cubic HfO<sub>2</sub> (111) on a Ge<sub>2</sub>Sb<sub>2</sub>Te<sub>5</sub> (0001) substrate by r2SCAN+rVV10 => work of separation per unit area 0.40 J m⁻², shortest nearest-neighbor distance across the interface 2.91 Å, interface dipole Δ 0.28 eV
VN (100) on a ScN (100) substrate by r2SCAN+rVV10 (remark: this method failed a lab check: work of separation) => work of separation per unit area 0.904 J m⁻²
Pt (111) coating on Ti-terminated Ti<sub>2</sub>AlC (0001) by r2SCAN+rVV10 (remark: this method failed its lab check) => interface separation energy 6.28 J m⁻², θ<sub>c</sub> 0 deg
tetragonal YSi<sub>2</sub> (001) on a PtSn<sub>2</sub> (111) substrate by r2SCAN+rVV10 => work of separation per unit area 1.29 J m⁻², shortest nearest-neighbor distance across the interface 2.50 Å, work function of the film minus that of the substrate 0.21 eV
Re (0001) coating on ε-TaN-type TaN (11−20) by r2SCAN+rVV10 => interface separation energy 3.13 J m⁻², work of adhesion (capped at twice the metal surface energy) 3.13 J m⁻², θ<sub>c</sub> 91.4 deg, interfacial separation 1.92 Å
FeCo (110) on a CaHCl (001) substrate by r2SCAN+rVV10 (remark: this method failed a lab check: work of separation) => work of separation per unit area 0.394 J m⁻²
Ru (0001) coating on Sr-terminated SrSnO<sub>3</sub> (010) by r2SCAN+rVV10 (remark: this method failed a lab check: a work of adhesion's change between two substrates) => interface separation energy 0.95 J m⁻², work of adhesion (capped at twice the metal surface energy) 0.95 J m⁻², θ<sub>c</sub> 135 deg
Al (111) on a Gd<sub>3</sub>NbO<sub>7</sub> (010) substrate by r2SCAN+rVV10 (remark: this method failed a lab check: work of separation) => work of separation per unit area 0.934 J m⁻²